First-principles data

Within rVV10, BiSbSTeSe (Cm) (remark: doubtful: the gap is so narrow that the bands may be inverted) is found to have a conduction-band effective mass of 0.29 m_0.